At the PET-OMat-S (machine-learned potential) level, InPt$_2$Sc$_3$ (P4/mmm, No. 123) shows a mean atomic volume of 19.7 Å3/atom.
At the DFT (PBEsol) level, Ga$_5$Mn$_2$Sc (I4/mmm, No. 139) (treated as non-magnetic) shows a calculated energy gap of 0.00 eV.
At the r2SCAN+U level, CsNaPuF6 (P-31c, #163) shows a μ_Pu of 3.50 μB.
At the r2SCAN meta-GGA level, HfZn$_5$ (Cmmm, No. 65) (remark: metallic, and in good metals electrons carry most of the heat) shows a ratio of bulk modulus to shear modulus of 1.92, a speed of sound (longitudinal) of 4.43 km s⁻¹, a v$_t$ of 2.46 km s⁻¹, an average acoustic velocity of 2.74 km s⁻¹, a Debye temp. of 328 K and a minimum lattice contribution to the thermal conductivity of 0.84 W/(m·K).
According to r2SCAN with hybrid band edges, the Er$_2$Si$_2$O$_7$/4H-SiC insulator-semiconductor interface (remark: a learned potential made the glass; 4f levels left out) has a valence band discontinuity ΔE$_v$ (positive if higher in the semiconductor) of 2.404 eV.
According to r2SCAN meta-GGA, F$_6$GeMg (Fm$\bar{3}$m, No. 225) has an energy above the convex hull of 14 meV per atom, a cohesive energy per atom of 4.48 eV/atom and a mass density of 3.28 g/cm^3.
According to r2SCAN meta-GGA, O$_4$Pt$_3$ (Pm$\bar{3}$n, No. 223) has a Re ε$_r$ at 633 nm wavelength of 1.6 and an absorptive part ε$_2$ of the complex permittivity for 633 nm light of 3.2.
At the r2SCAN meta-GGA level, the (100) L21 GeNi$_2$Zn surface (top layer half a layer of ZnGe, then 2 Ni) shows a surface formation energy of 1.66 J/m^2.
According to r2SCAN meta-GGA, Rb2ZnSiTe4 (I-42m) has an E$_{form}$ of -0.75 eV/atom.
At the r2SCAN meta-GGA level, AlSb (R$\bar{3}$m, No. 166) (external pressure of 2 GPa) shows a volumetric strain of -3.135 %.
According to HSE06+SOC, negative charge carriers (e⁻) in O$_8$P$_2$W (Pnma, No. 62) has an absolute Seebeck coefficient S(T = 300 K) at doping level N = 1e+18 cm⁻³ of -708 uV/K, an absolute Seebeck coefficient S(T = 300 K) at doping level N = 1e+19 cm⁻³ of -510 uV/K, an absolute Seebeck coefficient S(T = 300 K) at doping level N = 1e+20 cm⁻³ of -313 uV/K and an absolute Seebeck coefficient S(T = 300 K) at doping level N = 1e+21 cm⁻³ of -121 uV/K.
According to DFT (PBEsol), Ti6InGa (Pm-3) has an E$_{form}$ of -0.24 eV/atom.
According to PET-OMat-S (machine-learned potential), ZrNb2N (P4/nmm) has a lowest q = 0 optical phonon frequency ν$_{opt}$ (minus sign if imaginary) of 77.67 cm^-1.
At the DFT (PBEsol) level, Cd$_5$OTe$_4$ (I$\bar{4}$m2, No. 119) shows a lowest q = 0 optical phonon frequency ν$_{opt}$ (minus sign if imaginary) of 20.45 cm^-1.
At the r2SCAN meta-GGA level, ordered Ba$_{0.5}$Ca$_{0.5}$MgAg$_2$ (R$\bar{3}$m, No. 166) shows an imaginary dielectric function ε$_2$ (interband only) at 0.5 eV of 66, an imaginary dielectric function ε$_2$ (interband only) at 0.75 eV of 36, an imaginary dielectric function ε$_2$ (interband only) at 1 eV of 28, an imaginary dielectric function ε$_2$ (interband only) at 1.25 eV of 18, an imaginary dielectric function ε$_2$ (interband only) at 1.5 eV of 11 and an imaginary dielectric function ε$_2$ (interband only) at 2 eV of 6.0.
At the MACE-MPA-0 (machine-learned potential) level, a lead-on-indium substitution (Pb$_\text{In}$) (site 1 of 5) in Cu$_{11}$In$_9$ (P2/m, No. 10) (1 of 18 replaced) shows an energy of substitution of 0.67 eV.
According to r2SCAN meta-GGA, amorphous 73.4SiO$_2$·13.9Li$_2$O·12.7B$_2$O$_3$ (remark: a learned potential made the glass) has a static dielectric constant ε$_0$ of 4.698.
According to HISS, BaCuGeSn$_2$ (I4mm, No. 107) has a mean atomic volume of 24.7 Å3/atom.
According to r2SCAN meta-GGA, URuS3 (Pnma) has a bulk elastic modulus of 114 GPa.
According to HSE06+SOC, BiSe$_3$Te (P2$_1$/m, No. 11) has an undoped conductivity σ divided by scattering time τ at 300 K of 86 ×10¹⁸ per Ω m s, an undoped conductivity σ divided by scattering time τ at 600 K of 87 ×10¹⁸ per Ω m s and an undoped conductivity σ divided by scattering time τ at 900 K of 88 ×10¹⁸ per Ω m s.
According to rev-vdW-DF2, ordered BiTeSe$_{0.5}$S$_{0.5}$ (P$\bar{1}$, No. 2) has a Voigt–Reuss–Hill shear modulus of 9.70 GPa, a modulus of elasticity (Hill average) of 25.74 GPa, a Poisson's ratio (Voigt–Reuss–Hill average) of 0.328, a longitudinal sound speed in the polycrystalline material of 2.361 km s⁻¹, a S-wave velocity of the polycrystalline material of 1.196 km s⁻¹ and a Debye temperature derived from elastic moduli of 125.7 K.
According to r2SCAN+U, Mo$_2$Ni$_3$O$_{11}$Te (C2/m, No. 12) (remark: without LO-TO splitting) has a top zone-centre optical mode of 960 cm^-1.
According to r2SCAN meta-GGA, Zr6ZnGa (Pm-3) has a reflectivity (450 nm) of 64 %, a reflectivity (550 nm) of 62 %, a reflectivity (633 nm) of 64 % and a reflectivity (650 nm) of 64 %.
At the r2SCAN+SOC level, hole carriers in orthorhombic K$_2$O$_4$S (remark: The holes are so heavy that they may hop rather than move in bands, which the calculation assumes) shows an absolute Seebeck coefficient S(T = 300 K) at doping level N = 1e+18 cm⁻³ of 740 uV/K, an absolute Seebeck coefficient S(T = 300 K) at doping level N = 1e+19 cm⁻³ of 542 uV/K, an absolute Seebeck coefficient S(T = 300 K) at doping level N = 1e+20 cm⁻³ of 346 uV/K and an absolute Seebeck coefficient S(T = 300 K) at doping level N = 1e+21 cm⁻³ of 172 uV/K.
According to r2SCAN meta-GGA, GeLa$_2$O$_4$Se (Pbcm, No. 57) has a lanthanum 5d occupation number per atom of 1.2, an occupied La 5d band center relative to the valence band maximum of -4.10 eV, a lanthanum 4f occupation number per atom of 0.2, an occupied La 4f band center relative to the valence band maximum of -3.25 eV, a germanium 4s occupation number per atom of 0.5 and an occupied Ge 4s band center relative to the valence band maximum of -8.82 eV.
According to r2SCAN meta-GGA, AlPO$_4$·2H$_2$O (P2$_1$/c, No. 14) has an energy above the convex hull of 0.0 meV per atom, a cohesive energy per atom of 4.75 eV/atom and a mass density of 2.52 g/cm^3. In the lab, it shows a density of 2.54 g/cm³ (metavariscite, specific gravity of mineral).
At the HSE06 hybrid DFT level, Ba2ZrTiO6 (P4mm) (1 + 1 superlattice) shows a mean atomic volume of 13.8 Å3/atom.
At the r2SCAN meta-GGA level, the complex formed by a carbon-on-oxygen substitution and a carbon-on-oxygen substitution (C$_\text{O}$–C$_\text{O}$) in β-Ga$_2$O$_3$ shows a (+/2+) level relative to the valence band maximum of 1.92 eV, a (−/+) level relative to the valence band maximum of 2.07 eV and a (2−/−) level relative to the valence band maximum of 2.69 eV.
According to r2SCAN+rVV10, Cs3Ba2USe6 (C2/m) has a U–Se nearest-neighbor distance of 2.79 angstrom, a Ba–Se nearest-neighbor distance of 3.25 angstrom and a Cs–Se nearest-neighbor distance of 3.54 angstrom.
At the r2SCAN+U and HSE06 level, CoF3 (C2/c) shows a wavenumber ν̃ of the most intense IR line of 521 cm^-1, a maximum IR mode intensity of 498 km/mol, a total IR intensity of 1863 km/mol and a highest polar longitudinal optical phonon frequency of 690 cm^-1.
According to r2SCAN meta-GGA, Ru$_2$B$_3$ deposited on SiGe(001) has an interface energy per unit area of 1.20 J/m^2.
At the DFT-LDA level, CrCuPt$_6$ (Fm$\bar{3}$m, No. 225) (external pressure of 4 GPa) shows a net spin moment of 0.27 μ_B/atom.